When monoclinic Co5Ga (space group #12) is calculated with r²SCAN, the energy above hull is 49 meV/atom, the cohesive energy is 4.43 eV/atom, the states at Fermi level is 0.74 per eV per atom, the unenhanced Sommerfeld coefficient is 10.44 mJ/(mol K²) and the density is 8.92 g/cm³.

We ran r2SCAN+rVV10 on monoclinic Y5SnSe5 (space group #12) and found that its energy above hull is 11 meV/atom, its cohesive energy is 5.45 eV/atom, its states at Fermi level is 0.20 per eV per atom, its unenhanced Sommerfeld coefficient is 5.1 mJ/(mol K²), its density is 5.36 g/cm³ and its formation energy with spin-orbit coupling is -1.932 eV/atom.

We ran PBEsol+DMFT on Ti3Co4Al (space group Fmmm) and found that its electronic heat capacity coefficient γ is 35.952 mJ/(mol K²).

We ran r²SCAN on orthorhombic Na2Te2O7 (space group #74) and found that its isochoric heat capacity (50 K) is 33 J/(mol K), its isochoric heat capacity (100 K) is 92 J/(mol K), its isochoric heat capacity (200 K) is 168 J/(mol K), its isochoric heat capacity (298 K) is 209 J/(mol K), its isochoric heat capacity (600 K) is 253 J/(mol K) and its isochoric heat capacity (1000 K) is 266 J/(mol K).

When orthorhombic Hf2Ti2Mn3Ir (space group #47) ((100)-plane biaxial strain: +0.8%) is calculated with PBEsol+DMFT, the electronic heat capacity coefficient γ is 23.296 mJ/(mol K²).

When hexagonal La2Pd3Ag6 (space group #189) is calculated with r²SCAN, the energy above hull is 82 meV/atom, the cohesive energy is 3.73 eV/atom, the states at Fermi level is 0.38 per eV per atom, the unenhanced Sommerfeld coefficient is 9.8 mJ/(mol K²) and the density is 8.93 g/cm³.

We ran r²SCAN on trigonal CaYGa2Al2 (space group #164) and found that its energy above hull is 49 meV/atom, its cohesive energy is 3.72 eV/atom, its states at Fermi level is 0.32 per eV per atom, its unenhanced Sommerfeld coefficient is 4.56 mJ/(mol K²) and its density is 3.93 g/cm³.

When SrAg (orthorhombic, Pnma) is measured, the density is 5.13 g/cm³ (X-ray diffraction). We ran r²SCAN on orthorhombic SrAg (space group #62) and found that its energy above hull is 0.0 meV/atom, its cohesive energy is 2.62 eV/atom, its states at Fermi level is 0.52 per eV per atom, its unenhanced Sommerfeld coefficient is 2.46 mJ/(mol K²) and its density is 5.14 g/cm³.

When V6AgSe8 (space group R-3) is calculated with PBEsol+DMFT, the electronic heat capacity coefficient γ is 38.49 mJ/(mol K²).

When skutterudite CeFe4As12 is calculated with r²SCAN, the energy above hull is 0.0 meV/atom, the cohesive energy is 3.69 eV/atom, the states at Fermi level is 0.07 per eV per atom, the unenhanced Sommerfeld coefficient is 2.9 mJ/(mol K²) and the density is 7.42 g/cm³.

We ran r²SCAN on K3Hg2PtO6 (space group C2/m) and found that its energy above hull is 45 meV/atom, its cohesive energy is 3.13 eV/atom, its states at Fermi level is 0.38 per eV per atom, its unenhanced Sommerfeld coefficient is 10.7 mJ/(mol K²), its density is 7.47 g/cm³ and its formation energy with spin-orbit coupling is -0.951 eV/atom.

When monoclinic Mg4PdSb (space group #15) is calculated with r²SCAN, the energy above hull is 95 meV/atom, the cohesive energy is 2.64 eV/atom, the states at Fermi level is 0.27 per eV per atom, the unenhanced Sommerfeld coefficient is 3.78 mJ/(mol K²), the density is 4.02 g/cm³ and the formation energy with spin-orbit coupling is -0.392 eV/atom.